Calculated properties

We ran HISS on the (11-20) surface of ScZrN2 (R-3m) (11.2 Å film) and found that its theoretical VBM–CBM gap is 0.00 eV. We ran HSE06 hybrid DFT on ZnRe2O8 (P-3m1) and found that its theoretical VBM–CBM gap is 5.48 eV. When C7H4F2Se (P21/m) (P = 1 GPa) is calculated with r²SCAN+D3(BJ) (remark: doubtful: the cell isn't fully relaxed), the theoretical VBM–CBM gap is 1.29 eV. When Ba3Al2ThO8 (Pc) is calculated with HSE06 hybrid DFT, the theoretical VBM–CBM gap is 5.82 eV. When Na4NpO5 (I4/m) is calculated with HSE06 hybrid DFT, the theoretical VBM–CBM gap is 4.15 eV. When a random solid solution of Sr2Cu0.75Pd0.25O3 (Immm) is calculated with HSE06 hybrid DFT, the theoretical VBM–CBM gap is 2.78 eV. When Ti2Ga2Al (Cmc21) is calculated with r2SCAN meta-GGA, the theoretical VBM–CBM gap is 0.00 eV. We ran DD-r²SCANH with spin-orbit coupling on ordered Mg0.125Cd0.875O (P3m1) and found that its theoretical VBM–CBM gap is 1.76 eV. When Cs3LiGe4 (Pnma) (start: r²SCAN) is calculated with GW (G₀W₀@r²SCAN), the theoretical VBM–CBM gap is 2.06 eV. We ran BEEF-vdW on Fe2Pt7 (P-31m) and found that its theoretical VBM–CBM gap is 0.00 eV. We ran AM05 on Cs2PbCl4Br2 (I4/mmm) (lattice fixed to that of Cs2GeCl4Br2) and found that its theoretical VBM–CBM gap is 1.01 eV. We ran HSE06+D3(BJ) on C2Cl4S2 (P21/c) and found that its theoretical VBM–CBM gap is 4.30 eV.